A neutral As vacancy in A15 V3As (Pm-3n) (As-rich) was studied in r2SCAN (remark: ends as V on As's site beside a vacancy of V), where its formation enthalpy equals 4.80 eV.
The neutral point defect Ag$_{\mathrm{Ir}}$ in Ag2 Ir1 Zn5 (No. 12) (32-atom cell, chemical potentials of the pure elements) was studied in r²SCAN+SOC (remark: doubtful: it includes the strain energy of another functional's geometry), where its formation enthalpy equals 0.96 eV.
Within PBEsol, a neutral Ga-on-Al antisite (site 3 of 4) in Ga2Al4AsSb5 (P3m1) (36-atom cell, from the pure elements) is found to have a formation enthalpy of 0.21 eV.
The neutral point defect Si$_{\mathrm{Ni}}$ (next to 5 Si and 3 V) in Ni2 Si3 V1 (No. 160) (24-atom cell, chemical potentials of the pure elements) was studied in rev-vdW-DF2 (remark: doubtful: it includes the strain energy of another functional's geometry), where its formation enthalpy equals 1.95 eV.
The neutral point defect V$_{\mathrm{Ni}}$ in Ni3 Sb4 Zr3 (No. 220) (in the nickel-rich limit) was studied in r2SCAN, where its formation enthalpy equals 1.19 eV.
The neutral point defect V$_{\mathrm{Te}}$ in Br3 Hg2 Te1 (No. 14) (24-atom cell, chemical potentials of the pure elements) was studied in rVV10, where its formation enthalpy equals 1.29 eV.
A neutral Zn vacancy in ZnSnP2 (P-42c) (Zn-rich) was studied in r2SCAN, where its formation enthalpy equals 3.31 eV.
Within HSE06, the neutral point defect V$_{\mathrm{Sb}}$ (site 1 of 4) in Cd1 In4 Sb4 Se1 (No. 8) (30-atom cell, chemical potentials of the pure elements) (remark: doubtful: it includes the strain energy of another functional's geometry) is found to have a formation enthalpy of 2.73 eV.
Within optB86b-vdW, a neutral Ru vacancy (next to 8 Al) in TiRu3Al2 (P4/mmm) (24-atom cell, from the pure elements) (remark: doubtful: it includes the strain energy of another functional's geometry) is found to have a formation enthalpy of 1.53 eV.
Within HSE06, the neutral point defect Pt$_{\mathrm{i}}$ in Bi1 O6 Pt1 Ra1 (No. 149) (27-atom cell, chemical potentials of the pure elements) (remark: doubtful: it includes the strain energy of another functional's geometry) is found to have a formation enthalpy of 1.70 eV.
The neutral point defect Pd$_{\mathrm{Zn}}$ (13-fold site) in Hf1 Pd1 Zn4 (No. 123) (24-atom cell, chemical potentials of the pure elements) was studied in HSE06 (remark: doubtful: it includes the strain energy of another functional's geometry), where its formation enthalpy equals -1.18 eV.
Within HSE06, a neutral La vacancy (next to 1 Ag, 4 Al and 9 La) in La4AgAl (P4/mmm) (24-atom cell, from the pure elements) (remark: doubtful: it includes the strain energy of another functional's geometry) is found to have a formation enthalpy of 0.49 eV.
The neutral point defect V$_{\mathrm{Pt}}$ in Ge4 La3 Ni2 Pt2 (No. 71) (in the platinum-rich limit) was studied in r2SCAN, where its formation enthalpy equals 1.99 eV.
A neutral Mg interstitial in SrMg4In8 (C2/m) (26-atom cell, from the pure elements) was studied in PBEsol, where its formation enthalpy equals 0.78 eV.
The neutral point defect V$_{\mathrm{Sn}}$ in Ge1 Si2 Sn1 (No. 40) (32-atom cell, chemical potentials of the pure elements) was studied in r²SCAN+SOC (remark: doubtful: it includes the strain energy of another functional's geometry), where its formation enthalpy equals 0.17 eV.
Within r2SCAN, the neutral point defect In$_{\mathrm{Ni}}$ in Au2 In1 Ni1 (No. 123) (32-atom cell, chemical potentials of the pure elements) is found to have a formation enthalpy of 0.46 eV.
Within PBEsol, a neutral Zn vacancy (site 2 of 3) in Mg3Cd2Zn3S8 (Pm) (32-atom cell, from the pure elements) (remark: doubtful: the cell, or its vacuum, may be too small for this result) is found to have a formation enthalpy of 3.46 eV.
A neutral Mo vacancy (next to 1 Mo and 7 Nb) in Nb4Mo5 (P-3m1) (36-atom cell, Nb-rich) was studied in PBEsol, where its formation enthalpy equals 3.04 eV.
The neutral point defect V$_{\mathrm{In}}$ (site 2 of 2) in Bi1 In2 La1 Se4 (No. 10) (32-atom cell, chemical potentials of the pure elements) was studied in r²SCAN+SOC (remark: doubtful: it includes the strain energy of another functional's geometry), where its formation enthalpy equals 0.49 eV.
Within PBEsol+D3(BJ), a neutral O vacancy (site 3 of 4) in MgZnO2 (Cmmm) (24-atom cell, from the pure elements) is found to have a formation enthalpy of 5.34 eV.
The neutral point defect V$_{\mathrm{Sr}}$ (site 2 of 2) in Ca1 F8 Sr3 (No. 139) (48-atom cell, chemical potentials of the pure elements) was studied in r2SCAN, where its formation enthalpy equals 15.10 eV.
Within PBEsol, the neutral point defect V$_{\mathrm{In}}$ (site 2 of 3) in Al1 In6 N8 Sc1 (No. 12) (32-atom cell, chemical potentials of the pure elements) (remark: doubtful) is found to have a formation enthalpy of 4.45 eV.
Within PBEsol, the neutral point defect V$_{\mathrm{N}}$ (next to 1 Mo and 3 Nb) in Al3 Mo1 N6 Nb2 (No. 156) (48-atom cell, chemical potentials of the pure elements) (remark: doubtful: the cells may differ in a second way, such as a distortion that only some of them made, so their differences needn't come from the stated change) is found to have a formation enthalpy of 1.30 eV.
The neutral point defect V$_{\mathrm{Mg}}$ in Ga3 Mg3 Pd2 Rh1 (No. 189) (27-atom cell, chemical potentials of the pure elements) was studied in HSE06 (remark: doubtful: it includes the strain energy of another functional's geometry), where its formation enthalpy equals 1.77 eV.
The neutral point defect V$_{\mathrm{In}}$ in C1 In1 Ni1 Rh2 (No. 123) (30-atom cell, chemical potentials of the pure elements) was studied in PBEsol, where its formation enthalpy equals 1.85 eV.
Within rSCAN, a neutral Au vacancy in Ca2Ir3AuGe4 (P-4m2) (40-atom cell, from the pure elements) (remark: doubtful: it includes the strain energy of another functional's geometry) is found to have a formation enthalpy of -0.07 eV.
The neutral point defect V$_{\mathrm{H}}$ in Na$_4$PuO$_4$(OH)$_3$·2H$_2$O (No. 2) (H-rich chemical potentials, position 2i, (x, y, z) = (0.43, 0.15, 0.15)) was studied in r2SCAN, where its formation enthalpy equals 2.80 eV.
The neutral point defect He$_{\mathrm{i}}$ in VBr$_2$ (vanadium dibromide) (No. 164) (vanadium-rich, 27 atoms/cell) was studied in rVV10 (remark: not the ground state), where its formation enthalpy equals 0.38 eV.
The neutral point defect V$_{\mathrm{O}}$ in BeO (beryllium monoxide) (No. 176) (beryllium-rich, 36 atoms/cell) was studied in PET-OMat-S (machine-learned potential), where its formation enthalpy equals 1.84 eV.
Within r2SCAN, the neutral point defect H$_{\mathrm{i}}$ in C5 Nb2 Ti3 (No. 12) (30-atom cell, chemical potentials of the pure elements) is found to have a formation enthalpy of 1.29 eV.
The neutral point defect V$_{\mathrm{Te}}$ (next to 3 Ni and 1 Ti) in Ni2 Te3 Ti1 (No. 11) (24-atom cell, chemical potentials of the pure elements) was studied in HSE06 (remark: doubtful: it includes the strain energy of another functional's geometry), where its formation enthalpy equals 2.38 eV.
Within r²SCAN+D3(BJ), the neutral point defect Vac$_{\mathrm{H}}$ in H1 Te2 V1 (No. 160) (28-atom cell, chemical potentials of the pure elements) is found to have a formation enthalpy of -0.06 eV.